First-principles data

Formula & Symmetry & Theory & Result \\
\hline
KVNiAs2 & I-4m2 & r2SCAN meta-GGA & modulus of the vanadium nuclear quadrupole coupling e²Qq/h 5.50 MHz; highest zero-field quadrupole resonance frequency of the V nuclei 1.18 MHz; electric field gradient (EFG) V$_{zz}$ at nickel nuclei 2.85 ×10²¹ V/m²; EFG asymmetry (Ni) 0.00; modulus of the nickel nuclear quadrupole coupling e²Qq/h 11.2 MHz; highest zero-field quadrupole resonance frequency of the Ni nuclei 5.59 MHz \\
Cu$_2$TaS$_4$ & P$\bar{4}$2m & r²SCAN+rVV10 & modulus of the tantalum nuclear quadrupole coupling e²Qq/h 1732 MHz; highest zero-field quadrupole resonance frequency of the Ta nuclei 371 MHz; electric field gradient (EFG) V$_{zz}$ at sulfur nuclei -5.59 ×10²¹ V/m²; EFG asymmetry (S) 0.49; modulus of the sulfur nuclear quadrupole coupling e²Qq/h 9.37 MHz; highest zero-field quadrupole resonance frequency of the S nuclei 4.87 MHz \\